Computed values

MgZr2Cu6 in P6/mmm; DFT-r2SCAN; interband contribution to ε_2 at 0.5 eV 100; interband contribution to ε_2 at 0.75 eV 63; interband contribution to ε_2 at 1 eV 49; interband contribution to ε_2 at 1.25 eV 38; interband contribution to ε_2 at 1.5 eV 25; interband contribution to ε_2 at 2 eV 14
Sc2Ni4GaSi3 in P-4m2; DFT-r2SCAN; interband contribution to ε_2 at 0.5 eV 61; interband contribution to ε_2 at 0.75 eV 40; interband contribution to ε_2 at 1 eV 29; interband contribution to ε_2 at 1.25 eV 17; interband contribution to ε_2 at 1.5 eV 12; interband contribution to ε_2 at 2 eV 10
Hf3Pt2CuZn3 in P-62m; DFT-r2SCAN; interband contribution to ε_2 at 0.5 eV 66; interband contribution to ε_2 at 0.75 eV 35; interband contribution to ε_2 at 1 eV 27; interband contribution to ε_2 at 1.25 eV 24; interband contribution to ε_2 at 1.5 eV 26; interband contribution to ε_2 at 2 eV 25
Y9In3C2 in P-3m1; DFT-r2SCAN; interband contribution to ε_2 at 3 eV 13; interband contribution to ε_2 at 5 eV 8.8
Sr2GaBiP in P21/m; r2SCAN+rVV10; interband contribution to ε_2 at 3 eV 10; interband contribution to ε_2 at 5 eV 8.2
Ti2VAuC in P4/mmm; DFT-r2SCAN; interband contribution to ε_2 at 3 eV 17; interband contribution to ε_2 at 5 eV 8.4
AuSn2Bi in R3m; r2SCAN+rVV10; interband contribution to ε_2 at 3 eV 10; interband contribution to ε_2 at 5 eV 4.0
PdPtZn in Cm; DFT-r2SCAN; interband contribution to ε_2 at 0.5 eV 87; interband contribution to ε_2 at 0.75 eV 45; interband contribution to ε_2 at 1 eV 33; interband contribution to ε_2 at 1.25 eV 30; interband contribution to ε_2 at 1.5 eV 22; interband contribution to ε_2 at 2 eV 18
Y2MnAg in P4/mmm; DFT-r2SCAN; interband contribution to ε_2 at 3 eV 8.8; interband contribution to ε_2 at 5 eV 5.1
Ti2Ni9As in P4/mmm; DFT-r2SCAN; interband contribution to ε_2 at 0.5 eV 29; interband contribution to ε_2 at 0.75 eV 51; interband contribution to ε_2 at 1 eV 46; interband contribution to ε_2 at 1.25 eV 52; interband contribution to ε_2 at 1.5 eV 59; interband contribution to ε_2 at 2 eV 31
Y3Au4Ge4 in Immm; DFT-r2SCAN; interband contribution to ε_2 at 0.5 eV 37; interband contribution to ε_2 at 0.75 eV 22; interband contribution to ε_2 at 1 eV 22; interband contribution to ε_2 at 1.25 eV 23; interband contribution to ε_2 at 1.5 eV 25; interband contribution to ε_2 at 2 eV 21
Hf4CO in I41md; DFT-r2SCAN; interband contribution to ε_2 at 3 eV 11; interband contribution to ε_2 at 5 eV 8.8
UCo3B2 in P6/mmm; DFT-r2SCAN; interband contribution to ε_2 at 3 eV 19; interband contribution to ε_2 at 5 eV 9.6
TiMnAl2 in Cmcm; DFT-r2SCAN; interband contribution to ε_2 at 0.5 eV 30; interband contribution to ε_2 at 0.75 eV 32; interband contribution to ε_2 at 1 eV 37; interband contribution to ε_2 at 1.25 eV 32; interband contribution to ε_2 at 1.5 eV 30; interband contribution to ε_2 at 2 eV 21
Y4PdIn12 in Im-3m; DFT-r2SCAN; interband contribution to ε_2 at 3 eV 12; interband contribution to ε_2 at 5 eV 6.9
SrPd3Al2 in P6/mmm; DFT-r2SCAN; interband contribution to ε_2 at 3 eV 4.3; interband contribution to ε_2 at 5 eV 5.3
ZrRu3C in Pm-3m; DFT-r2SCAN; interband contribution to ε_2 at 3 eV 42; interband contribution to ε_2 at 5 eV 12
Ba2Ag3AuSb4 in P-4m2; r2SCAN+rVV10; interband contribution to ε_2 at 0.5 eV 42; interband contribution to ε_2 at 0.75 eV 24; interband contribution to ε_2 at 1 eV 9.4; interband contribution to ε_2 at 1.25 eV 5.5; interband contribution to ε_2 at 1.5 eV 5.6; interband contribution to ε_2 at 2 eV 11
CaPtGa2 in Cmcm; DFT-r2SCAN; interband contribution to ε_2 at 3 eV 10; interband contribution to ε_2 at 5 eV 6.0
Zr5SbP2 in I4/mcm; DFT-r2SCAN; interband contribution to ε_2 at 0.5 eV 53; interband contribution to ε_2 at 0.75 eV 48; interband contribution to ε_2 at 1 eV 46; interband contribution to ε_2 at 1.25 eV 33; interband contribution to ε_2 at 1.5 eV 25; interband contribution to ε_2 at 2 eV 17
NiAg3Al6 in Pnnm; DFT-r2SCAN; interband contribution to ε_2 at 3 eV 17; interband contribution to ε_2 at 5 eV 4.6
ScRu4B4 in I41/acd; DFT-r2SCAN; interband contribution to ε_2 at 3 eV 19; interband contribution to ε_2 at 5 eV 9.7
Sr4ZnFe3O12 in Im-3m; r2SCAN+U; interband contribution to ε_2 at 3 eV 7.7; interband contribution to ε_2 at 5 eV 1.6
Y3PdAl3Si2 in P-62m; DFT-r2SCAN; interband contribution to ε_2 at 3 eV 19; interband contribution to ε_2 at 5 eV 8.5
Zr4Ir7Ga6 in Im-3m; DFT-r2SCAN; interband contribution to ε_2 at 0.5 eV 33; interband contribution to ε_2 at 0.75 eV 25; interband contribution to ε_2 at 1 eV 22; interband contribution to ε_2 at 1.25 eV 19; interband contribution to ε_2 at 1.5 eV 15; interband contribution to ε_2 at 2 eV 29
BaPdZnAl in R3m; DFT-r2SCAN; interband contribution to ε_2 at 0.5 eV 41; interband contribution to ε_2 at 0.75 eV 36; interband contribution to ε_2 at 1 eV 16; interband contribution to ε_2 at 1.25 eV 11; interband contribution to ε_2 at 1.5 eV 10; interband contribution to ε_2 at 2 eV 9.2
NdMg5Ni in Cmcm; DFT-r2SCAN; interband contribution to ε_2 at 3 eV 9.8; interband contribution to ε_2 at 5 eV 2.8
Ca2Zn4GaGe3 in P-4m2; DFT-r2SCAN; interband contribution to ε_2 at 0.5 eV 19; interband contribution to ε_2 at 0.75 eV 20; interband contribution to ε_2 at 1 eV 14; interband contribution to ε_2 at 1.25 eV 11; interband contribution to ε_2 at 1.5 eV 11; interband contribution to ε_2 at 2 eV 20
BaMg3Pt2 in C2/m; DFT-r2SCAN; interband contribution to ε_2 at 0.5 eV 79; interband contribution to ε_2 at 0.75 eV 61; interband contribution to ε_2 at 1 eV 40; interband contribution to ε_2 at 1.25 eV 30; interband contribution to ε_2 at 1.5 eV 22; interband contribution to ε_2 at 2 eV 13
Y3Pt7Ge2 in Cmmm; DFT-r2SCAN; interband contribution to ε_2 at 0.5 eV 50; interband contribution to ε_2 at 0.75 eV 39; interband contribution to ε_2 at 1 eV 30; interband contribution to ε_2 at 1.25 eV 28; interband contribution to ε_2 at 1.5 eV 27; interband contribution to ε_2 at 2 eV 20
Rb2NaMnBr6 in Fm-3m; r2SCAN+U+rVV10; interband contribution to ε_2 at 3 eV 1.1; interband contribution to ε_2 at 5 eV 0.95
Sr3Fe2SnO9 in P-3m1; r2SCAN+U; interband contribution to ε_2 at 3 eV 4.9; interband contribution to ε_2 at 5 eV 0.86